Simulation summary

LaLuO<sub>3</sub>(001) on a RuAl(110) substrate / r2SCAN+rVV10 (remark: this method missed its lab check) / electronic permittivity of the film along the normal 4.51
BaZrO<sub>3</sub>(100) on an Ag(100) substrate / r2SCAN+rVV10 (remark: this method missed its lab check) / electronic permittivity of the film along the normal 4.51
P42/mnm MgF2(100) on Im-3m Mo(110) / r2SCAN+rVV10 (remark: this method missed its lab check) / electronic permittivity of the film along the normal 1.96